formula  space group  method  remark  result
Rb₂CePmS₄  P2/m, No. 10  r²SCAN+rVV10  4f levels left out  E_hull 0.0 meV atom⁻¹; D_calc 4.17 g/cm³; total magnetization excluding the 4f moments of promethium 1 μB per formula unit
H₆SeSBr₂  R3m, No. 160  rev-vdW-DF2  doubtful: it relaxed to a cell whose proportions differ from the given one's by over 8%  bulk modulus K 16 GPa
Ba2Cu4USe6  P21/c  r2SCAN meta-GGA  -  Ba-site Vzz -6.35 ×10²¹ V/m²; EFG asymmetry parameter η at the Ba site 0.49; modulus of the barium nuclear quadrupole coupling e²Qq/h 36.2 MHz; max. NQR freq. (Ba) 18.8 MHz
Fe₂Ge₃  P4̄c2, No. 116  r2SCAN meta-GGA  -  E_hull 144 meV atom⁻¹; E_coh per atom 4.09 eV atom⁻¹; D_calc 7.82 g/cm³